Computed values

Crystal  Symmetry  Theory  Result
C3H8N4O2S  P21/c  r2SCAN+rVV10  effective mass of holes in the c direction 1.4 m₀; hole effective mass along b 9.6 m₀
Ho5Tc2O12  C2/m, #12  r²SCAN  m* of holes at 2° from the a-axis 2.1 m₀; hole effective mass along b 8.6 m₀; hole effective mass at 2° from the c* axis 10 m₀
SrSc2Se4  Cmcm, #63  r2SCAN+rVV10  effective mass of holes in the c direction 0.40 m₀; hole effective mass along b 1.1 m₀; effective hole mass parallel to a 1.4 m₀
Ruddlesden-Popper SrSm2Al2O7  -  r²SCAN  in-plane (ab) hole effective mass 0.98 m₀
Ag2InAsS4  P1  r²SCAN  m* of holes at 2° from the a-axis 0.43 m₀; hole effective mass mh* at 10° to the [011] axis 2.8 m₀; hole effective mass mh* at 11° to the [11−1] axis 4.4 m₀
KP2HS6  C2/c, #15  r2SCAN+rVV10  hole effective mass along a* 0.73 m₀; hole effective mass along b 5.9 m₀; effective mass of holes in the c direction 12 m₀
NiTiWO6  P-31c, #163  r2SCAN+U  in-plane (ab) hole effective mass 5.9 m₀; effective mass of holes in the c direction 1.9 m₀
C32H22O2  P-1, #2  r2SCAN+rVV10  hole effective mass at 2° from the normal to the bc plane 5.2 m₀; effective mass of holes at 24° to the b-axis 14 m₀
NaZnInCl4  P21/m  r2SCAN+rVV10  hole effective mass mh* at 5° from [001] 0.66 m₀; hole effective mass along b 1.7 m₀; hole effective mass at 5° from the normal to the bc plane 3.1 m₀
Ga2AtBr  C2/m, #12  r2SCAN+rVV10  hole effective mass along b 0.085 m₀; effective hole mass parallel to a 1.4 m₀; out-of-plane hole effective mass (⊥ ab) 14 m₀
CsSiH5  Imma, #74  r²SCAN  effective mass of holes in the c direction 1.3 m₀; hole effective mass along b 1.6 m₀; effective hole mass parallel to a 2.3 m₀
Cs2Br5Cl12  C2/m, #12  r2SCAN+rVV10  hole effective mass along b 9.4 m₀; effective hole mass parallel to a 10 m₀; out-of-plane hole effective mass (⊥ ab) 32 m₀
KSnP  P63mc  r2SCAN+rVV10  in-plane (ab) hole effective mass 2.5 m₀; effective mass of holes in the c direction 0.19 m₀
FrLiCdO2  C2/m  r²SCAN  effective mass of holes in the c direction 1.6 m₀; hole effective mass along b 2.5 m₀; hole effective mass along a* 9.9 m₀
Tl2SrUSe4  P2/m, #10  r2SCAN+rVV10  hole effective mass along b 0.78 m₀; effective hole mass parallel to a 9.0 m₀
C10H6Cl4GaNSe2  P-1  r2SCAN+rVV10  effective hole mass parallel to a 2.0 m₀; effective mass of holes at 4° to the b-axis 12 m₀